DFT results

Task: estimate the PBEsol, quasi-harmonic to first order, at constant pressure result for TiP2 [P4/nmm].
Answer: isobaric heat capacity C_p at 300 K (PBEsol) 66.0 J/(mol K)